Simulation summary

crystal & space group & functional & result \\
\hline
ordered AgGa$_{0.5}$Al$_{0.5}$S$_{2}$ & I$\bar{4}$ & DFT-HSE06 & volume of the unit cell 345.1 Å³; number of atoms in the cell 16 \\
hcp Sc & P63/mmc & SevenNet-0 (machine-learned potential) & volume of the unit cell 49.28 Å³; number of atoms in the cell 2; volume per atom 24.64 Å³ \\
vanadium dioxide(R) & - & DFT-PBEsol & volume of the unit cell (Z = 2) 58.40 Å³; volume per atom 9.733 Å³ \\
GaCr$_{3}$C$_{2}$ & P6$_{3}$/mmc & PET-OMat-S (machine-learned potential) & volume of the unit cell (Z = 2) 124.2 Å³ \\